DFT results

When Ga2 S4 Te1 (space group I4/m) is calculated with r2SCAN+rVV10, the phonon cut-off frequency ν_max is 407 cm-1, the first moment of the normalized phonon density of states is 210 cm-1, the ΘD from the first moment of the phonon DOS is 402 K, the largest phonon DOS gap is 39 cm-1, the vibrational energy at 0 K is 39.0 meV atom⁻¹ and the specific isochoric heat capacity cv at T = 298 K is 0.398 J/(g K).

We ran DFT (r2SCAN) on H4 K2 N2 O2 Si1 (space group P2₁/c) and found that its phonon cut-off frequency ν_max is 3518 cm-1, its first moment of the normalized phonon density of states is 864 cm-1, its ΘD from the first moment of the phonon DOS is 1657 K, its largest phonon DOS gap is 1687 cm-1, its vibrational energy at 0 K is 160.6 meV atom⁻¹ and its specific isochoric heat capacity cv at T = 298 K is 0.917 J/(g K).

When L10 TiGa (space group P4/mmm) is calculated with DFT (r2SCAN), the phonon cut-off frequency ν_max is 331 cm-1, the first moment of the normalized phonon density of states is 195 cm-1, the ΘD from the first moment of the phonon DOS is 375 K, the largest phonon DOS gap is 0 cm-1, the vibrational energy at 0 K is 36.3 meV atom⁻¹ and the specific isochoric heat capacity cv at T = 298 K is 0.392 J/(g K).

We ran DFT (r2SCAN) on caesium pentafluorotellurate(IV) (CsTeF₅) (space group Pnma) and found that its phonon cut-off frequency ν_max is 619 cm-1, its highest zone-centre LO frequency is 619 cm-1, its first moment of the normalized phonon density of states is 228 cm-1, its ΘD from the first moment of the phonon DOS is 437 K, its largest phonon DOS gap is 82 cm-1 and its vibrational energy at 0 K is 42.3 meV atom⁻¹.